Q: What does DFT-PBEsol give for F3LiMg (Pnma, No. 62)?
A: The unit cell volume (Z = 4) is 198.6 Å³ and the volume per atom is 9.930 Å³.

Task: estimate the SevenNet-0 (machine-learned potential) result for GaN2Sc (R-3m, No. 166).
Answer: unit cell volume (hexagonal axes) 127.8 Å³, number of atoms in the cell 12 and volume per atom 10.65 Å³

Task: estimate the DFT-PBEsol result for GeRu4Si3 (R3, No. 146).
Answer: unit cell volume (hexagonal axes) 317.2 Å³ and number of formula units Z 3

Q: What does DFT-r2SCAN give for Ra2ZnReO6 (Fm-3m)?
A: The unit cell volume (Z = 4) is 555.6 Å³.

Task: estimate the DFT-PBEsol result for CCrNTi (Cm, No. 8).
Answer: unit cell volume 71.79 Å³ and number of formula units Z 2

Task: estimate the vdW-DF-cx result for Al2C2TaTi3 (P3m1, No. 156).
Answer: unit cell volume 110.6 Å³ and number of atoms in the cell 8

Task: estimate the PET-OMAD-S+D3(BJ) (machine-learned potential) result for Be4SeTe3 (P-43m, No. 215).
Answer: unit cell volume 160.2 Å³, number of formula units Z 1 and volume per atom 20.02 Å³

Task: estimate the r2SCAN+rVV10 result for Ca2Al2S5 (P-3m1).
Answer: unit cell volume 200.9 Å³, number of formula units Z 1 and volume per atom 22.32 Å³